Calculated properties

a-Fe35Ni30B35 (at.%) | r2SCAN (remark: a learned potential made the glass) | density 7.37 g/cc
HoFeCoGe2 in I-4m2, #119 | r2SCAN | density 8.70 g/cc | decomposition energy (negative if stable) 43 meV per atom | DOS at the Fermi level 0.39 per eV per atom
Rb7Ce3GdMnS12 in C2, #5 | r2SCAN+rVV10 | density 3.97 g/cc | decomposition energy (negative if stable) 37 meV per atom | E_coh 4.43 eV per atom
K2NaAlO3 in Cmme, #67 | r2SCAN | density 2.75 g/cc | decomposition energy (negative if stable) -10 meV per atom | E_coh 4.34 eV per atom
Sr6Zn2Al in Immm | r2SCAN | density 3.30 g/cc
Cu4BeZn3 in P4/mmm, #123 | r2SCAN | density 8.14 g/cc | decomposition energy (negative if stable) 7 meV per atom | E_coh 3.07 eV per atom | DOS at the Fermi level 0.23 per eV per atom
melt-quenched amorphous (Ta2O5)0.6(BaO)0.4 | r2SCAN+rVV10 (remark: a learned potential made the glass) | density 7.018 g/cc | Young's modulus E 65.679 GPa | ⟨CN_cation⟩ 6.234 | mean bond length ⟨d⟩ 2.238 Å | ΔE_f -3.151 eV per atom
MgPH in C2, #5 | r2SCAN | density 1.80 g/cc | decomposition energy (negative if stable) 27 meV per atom | E_coh 2.93 eV per atom
ZnAu2GeTe4 in I-42m | r2SCAN+rVV10 | density 7.32 g/cc
amorphous N40Cu32Ta28 | r2SCAN (remark: a learned potential made the glass) | density 9.819 g/cc | average coordination number 7.560 | mean bond length ⟨d⟩ 2.458 Å | ΔE_f -0.519 eV per atom
Ta4AlC3 MAX phase | r2SCAN | density 12.78 g/cc | decomposition energy (negative if stable) 4 meV per atom | E_coh 7.94 eV per atom | DOS at the Fermi level 0.35 per eV per atom; vs observed: density = 13.2 g/cm³ (β (413 MAX phase), theoretical density from lattice parameters)
BaCaPBr in R3m | r2SCAN | density 3.718 g/cc | ⟨d_NN⟩ 3.051 Å | a 4.455 Å | c lattice constant 22.47 Å | average nearest-neighbor distance at the 6-coordinate Br site 3.379 Å